First-principles data

Task: estimate the GGA-PBEsol result for BaZnGe2O6 (R-3).
Answer: formation energy from the elements -1.97 eV/atom

Q: What does rev-vdW-DF2 give for Mg2CdSn3O6 (Cm)?
A: The formation energy from the elements is -1.78 eV/atom.